Calculated properties

When MnPd12Bi3 (P4/mmm, No. 123) is calculated with r2SCAN, the average Bader volume of Mn is 11.3 Å^3, the average Bader volume of Pd is 16.6 Å^3 and the average Bader volume of Bi is 18.6 Å^3.